compound & space group & theory & remark & result \\
\hline
caesium trifluoride & R-3m & PBE0 & - & total magnetic moment per formula unit 0.00 μB \\
ScFeO3 & R-3c & r2SCAN+SOC & another spin order may be lower & net magnetic moment 5.00 μB/formula unit \\
ScNb3S5 & P1 & r2SCAN meta-GGA & - & magnetic moment 0.00 μB/formula unit \\
Pb3BiRhIr3O14 & R-3m & r2SCAN meta-GGA & - & magnetic moment 0.00 μB/formula unit \\
MgNiO2 & P-6m2 & r2SCAN meta-GGA & another spin order may be lower & magnetic moment 2.0 μB per formula unit \\
SrSc2ThO6 & P2_1/m & r2SCAN meta-GGA & - & total spin moment 0.00 μB per formula unit \\
ZnGa3 & Pm-3m & r2SCAN meta-GGA & - & net magnetic moment per formula unit 0.00 μB \\
FeCo4Ge3 & Im-3m & r2SCAN meta-GGA & - & net magnetic moment 8.0 μB per formula unit \\